{"compound": "Ag2ZnIn2S5", "space_group": "C2", "system": "(42-1) surface", "method": "r2SCAN", "surface energy per unit area [J/m²]": 0.49}
{"compound": "MoCoSr2O6", "space_group": "P21/c, No. 14", "method": "r2SCAN+U", "bulk elastic modulus [GPa]": 147}
{"compound": "Sr4RhNbO8", "space_group": "Cmmm", "system": "at 300 K", "method": "r2SCAN", "lattice thermal conductivity κ_L in the a direction [W/m·K]": 3.8, "b-axis lattice thermal conductivity [W/m·K]": 2.7, "c-axis lattice thermal conductivity [W/m·K]": 3.6}
{"compound": "MnLi2P2O7", "space_group": "P21/c, No. 14", "method": "r2SCAN+U", "∂E_g/∂p [meV/GPa]": 9.2, "theoretical change in band gap per unit volumetric strain [eV]": -0.70, "theoretical V(∂E_g^dir/∂V) [eV]": -0.33, "logarithmic derivative of the magnetic moment with respect to volume": 0.00, "B [GPa]": 76.4}
{"compound": "C5H6BrNO4S", "space_group": "P21/c, No. 14", "method": "HSE06", "theoretical energy band gap [eV]": 4.31}
{"compound": "GaNiRuZr", "space_group": "F-43m, No. 216", "method": "PBEsol+DMFT", "largest paramagnetic-state d-shell local moment at long times [Bohr magnetons]": 0.113, "maximum short-time (τ = 0) d-shell moment [Bohr magnetons]": 1.456, "mass enhancement m*/m": 1.230}
{"compound": "LiCsTeCl6", "space_group": "P312, No. 149", "system": "pressure: 2 GPa", "method": "LDA", "cell volume per atom [Å^3/atom]": 27.6}
{"compound": "tetragonal TiMg2O4", "method": "r2SCAN", "E_f [eV/atom]": -3.16, "measured": "TiMg2O4 (Fd-3m): formation enthalpy -2164 kJ/mol (298 K)"}
{"compound": "Sn3La10Te3", "space_group": "P-62m, No. 189", "method": "r2SCAN", "remark": "metallic, and in good metals electrons carry most of the heat", "ratio of bulk to shear moduli (K/G)": 1.87, "longitudinal acoustic velocity [km s⁻¹]": 3.68, "transverse sound velocity [km s⁻¹]": 2.06, "v_m [km s⁻¹]": 2.29, "T_D [K]": 212, "minimum lattice thermal conductivity [W/m·K]": 0.42}
{"compound": "Fe7Mn", "space_group": "Im-3m, No. 229", "method": "r2SCAN", "reflectance dip wavelength [nm]": 440, "reflectance at the dip minimum [%]": 46}
{"compound": "CuGaS2(110) [I-42d] covered by LiAlSi(110) [F-43m]", "method": "r2SCAN+rVV10 with HSE06 band edges", "E_v(LiAlSi) - E_v(CuGaS2) [eV]": 0.86, "E_c(LiAlSi) - E_c(CuGaS2) [eV]": -0.86}
{"compound": "Al3Pt2Sr", "space_group": "C2/m, No. 12", "method": "r2SCAN", "average volume of strontium atoms by Bader partitioning [Å^3]": 19.6, "average volume of platinum atoms by Bader partitioning [Å^3]": 37.4, "average volume of aluminum atoms by Bader partitioning [Å^3]": 8.6}
{"compound": "RuSnNa2O6", "space_group": "P21/c, No. 14", "method": "r2SCAN", "bulk elastic modulus [GPa]": 138}
{"compound": "Hf6ZnSn2", "space_group": "P-62m", "method": "r2SCAN", "ε_1 at 633 nm": 2.4, "absorptive part ε_2 of the complex permittivity for 633 nm light": 24}
{"compound": "NaIn3S5", "space_group": "Pbam", "method": "HSE06", "theoretical energy band gap [eV]": 2.21}
{"compound": "VWTa2C4", "space_group": "Pmm2, No. 25", "method": "HSE06", "theoretical energy band gap [eV]": 0.00}